Calculated properties

1. BaAgInSe3 (Cmcm): r²SCAN+rVV10 volume of the conventional unit cell 621.1 Å³, number of atoms in the cell 24, volume per atom 25.88 Å³
2. tetragonal LaCoSi (P4/nmm, no. 129): DFT (r2SCAN) volume of the conventional unit cell 120.8 Å³, number of atoms in the cell 6, volume per atom 20.14 Å³
3. orthorhombic V₃C (Cmcm, no. 63): r²SCAN+rVV10 volume of the conventional unit cell 170.5 Å³, number of atoms in the cell 16
4. rhombohedral Ti₄CrC₅ (R3̄m, no. 166): MACE-MPA-0 (machine-learned potential) volume of the conventional unit cell (hexagonal axes, 30 atoms) 291.6 Å³
5. orthorhombic BaPbO₃: PET-OMAD-S (machine-learned potential) volume of the conventional unit cell (20 atoms) 316.2 Å³, volume per atom 15.81 Å³
6. Pd2PtCu6 (C2/m): DFT (r2SCAN) volume of the conventional unit cell (18 atoms) 229.7 Å³
7. tetragonal Ca₂CrO₃I (P4/nmm, no. 129): rVV10 volume of the conventional unit cell 239.6 Å³, number of atoms in the cell 14
8. orthorhombic HgZn₄Se₄Te (Imm2, no. 44): DFT (PBEsol) volume of the conventional unit cell 492.8 Å³, number of formula units Z 2, volume per atom 24.64 Å³
9. tetragonal Ni₈Cd₂Zn₅Al₂ (I4/mmm, no. 139): DFT (r2SCAN) volume of the conventional unit cell (34 atoms) 425.3 Å³
10. In4GaAsSb4 (R-3m): PET-OMat-S (machine-learned potential) volume of the conventional unit cell (hexagonal axes) 806.8 Å³, number of formula units Z 3
11. Pb2TiZrO6 (Pmm2): DFT (PBEsol) volume of the conventional unit cell (10 atoms) 135.9 Å³
12. rhombohedral Sr₂Ca(PO₄)₂ (R3̄m, no. 166): DFT (r2SCAN) volume of the conventional unit cell (hexagonal axes, Z = 3) 483.6 Å³
13. tetragonal Cs₃AuI₂ (I4/mmm, no. 139): revTPSS volume of the conventional unit cell (12 atoms) 689.5 Å³
14. La3CBi (Pnma): DFT (r2SCAN) volume of the conventional unit cell 573.2 Å³, number of formula units Z 4
15. tetragonal Th₂N₂Te (I4/mmm, no. 139): DFT (r2SCAN) volume of the conventional unit cell (Z = 2) 221.9 Å³, volume per atom 22.19 Å³
16. Ir4Rh5 (I4/mmm): PET-OMat-S (machine-learned potential) volume of the conventional unit cell 256.3 Å³, number of formula units Z 2
17. rock-salt LaN (Fm3̄m, no. 225): DFT (r2SCAN) volume of the conventional unit cell (8 atoms) 149.3 Å³
18. monoclinic GaAlN₂ (Pm, no. 6): PET-MAD-S 1.6 (machine-learned potential) volume of the conventional unit cell 174.3 Å³, number of formula units Z 4, volume per atom 10.90 Å³
19. monoclinic Ir₂In₂Al (C2/m, no. 12): hybrid DFT (HSE06) volume of the conventional unit cell (10 atoms) 176.3 Å³, volume per atom 17.63 Å³
20. monoclinic SiSeH₂ (Cm, no. 8): DFT-LDA volume of the conventional unit cell 141.6 Å³, number of atoms in the cell 8
21. tetragonal KLaSn₂S₆ (P4/mmm, no. 123): PET-OMAD-S (machine-learned potential) volume of the conventional unit cell 246.6 Å³, number of formula units Z 1
22. hexagonal Zr₃Ti₃MgSe₂ (P6̄2m, no. 189): DFT (PBEsol) volume of the conventional unit cell (Z = 1) 161.0 Å³
23. orthorhombic RhVO₄ (Pnc2, no. 30): DFT (r2SCAN) volume of the conventional unit cell 120.5 Å³, number of atoms in the cell 12
24. VS2 (Pa-3): hybrid DFT (HSE06) volume of the conventional unit cell (12 atoms) 207.0 Å³
25. monoclinic RuRh₂Co₂Al₅ (Cm, no. 8): PET-OMat-S (machine-learned potential) volume of the conventional unit cell 255.5 Å³, number of formula units Z 2
26. Sc4Rh2PdGa (R-3m): DFT (r2SCAN) volume of the conventional unit cell (hexagonal axes) 419.0 Å³, number of atoms in the cell 24, volume per atom 17.46 Å³
27. Sb2SeTe2 (C2/m): r²SCAN+D3(BJ) volume of the conventional unit cell (30 atoms) 925.8 Å³
28. cubic VSi₃ (Pm3̄n, no. 223): SevenNet-l3i5 (machine-learned potential) volume of the conventional unit cell 110.1 Å³, number of atoms in the cell 8, volume per atom 13.76 Å³
29. In4NSbPAs (Cm): hybrid DFT (HSE06) volume of the conventional unit cell (Z = 2) 403.5 Å³
30. trigonal SnMo₃S₂Se₆ (P3m1, no. 156): r²SCAN+rVV10 volume of the conventional unit cell 253.4 Å³, number of formula units Z 1, volume per atom 21.12 Å³
31. Sr2FeMoO6 (P21/c): r²SCAN+U volume of the conventional unit cell 250.2 Å³, number of atoms in the cell 20
32. monoclinic Ca₆Au₃Ge₅ (Cm, no. 8): DFT (r2SCAN) volume of the conventional unit cell (Z = 2) 655.5 Å³, volume per atom 23.41 Å³